Computed values

Q: What does r²SCAN give for tetragonal Bi1 Cu1 O1 S1 in P4/nmm?
A: The rms displacement along one axis at 0 K (Bi) is 0.034 Å, the rms displacement along one axis at 0 K (Cu) is 0.058 Å, the rms displacement along one axis at 0 K (O) is 0.057 Å and the rms displacement along one axis at 0 K (S) is 0.054 Å.

Task: estimate the r²SCAN result for tetragonal Cu2 Ga1 Mn1 Se4 in I-42m.
Answer: rms displacement along one axis at 0 K (Cu) 0.052 Å, rms displacement along one axis at 0 K (Mn) 0.050 Å, rms displacement along one axis at 0 K (Ga) 0.045 Å and rms displacement along one axis at 0 K (Se) 0.044 Å

Q: What does r²SCAN give for 2H delafossite CuAlO2?
A: The rms displacement along one axis at 0 K (Cu) is 0.045 Å, the rms displacement along one axis at 0 K (Al) is 0.042 Å and the rms displacement along one axis at 0 K (O) is 0.048 Å.

Task: estimate the r²SCAN result for Zr2N2S in P-3m1.
Answer: rms displacement along one axis at 0 K (Zr) 0.032 Å, rms displacement along one axis at 0 K (N) 0.051 Å and rms displacement along one axis at 0 K (S) 0.049 Å

Q: What does r²SCAN give for LiAg3Ir2O6 in C2/m?
A: The rms displacement along one axis at 0 K (Li) is 0.096 Å, the rms displacement along one axis at 0 K (Ag) is 0.042 Å, the rms displacement along one axis at 0 K (Ir) is 0.028 Å and the rms displacement along one axis at 0 K (O) is 0.056 Å.

Q: What does r2SCAN+rVV10 give for trigonal As1 Ge1 Te3 in P-31m?
A: The rms displacement along one axis at 0 K (Ge) is 0.045 Å, the rms displacement along one axis at 0 K (As) is 0.054 Å and the rms displacement along one axis at 0 K (Te) is 0.044 Å.

Q: What does r²SCAN give for monoclinic Al1 B1 Li2 O4 in P2_1/c?
A: The rms displacement along one axis at 0 K (Li) is 0.082 Å, the rms displacement along one axis at 0 K (Al) is 0.045 Å, the rms displacement along one axis at 0 K (B) is 0.054 Å and the rms displacement along one axis at 0 K (O) is 0.058 Å.

Q: What does r²SCAN give for monoclinic Ba1 O7 Si2 Zr1 in P2_1/c?
A: The rms displacement along one axis at 0 K (Ba) is 0.038 Å, the rms displacement along one axis at 0 K (Zr) is 0.033 Å, the rms displacement along one axis at 0 K (Si) is 0.041 Å and the rms displacement along one axis at 0 K (O) is 0.058 Å.

Q: What does r2SCAN+U give for AgMn3O8 in C2/m?
A: The rms displacement along one axis at 0 K (Ag) is 0.041 Å, the rms displacement along one axis at 0 K (Mn) is 0.038 Å and the rms displacement along one axis at 0 K (O) is 0.062 Å.

Q: What does r2SCAN+rVV10 give for orthorhombic Ag1 Na2 Sb1 in Cmcm?
A: The rms displacement along one axis at 0 K (Na) is 0.078 Å, the rms displacement along one axis at 0 K (Ag) is 0.049 Å and the rms displacement along one axis at 0 K (Sb) is 0.042 Å.

Q: What does r2SCAN+rVV10 give for monoclinic Cu1 Sc1 Te2 in C2/m?
A: The rms displacement along one axis at 0 K (Cu) is 0.052 Å, the rms displacement along one axis at 0 K (Sc) is 0.050 Å and the rms displacement along one axis at 0 K (Te) is 0.039 Å.

Q: What does r²SCAN give for olivine LiMgPO4?
A: The rms displacement along one axis at 0 K (Li) is 0.091 Å, the rms displacement along one axis at 0 K (Mg) is 0.050 Å, the rms displacement along one axis at 0 K (P) is 0.039 Å and the rms displacement along one axis at 0 K (O) is 0.055 Å.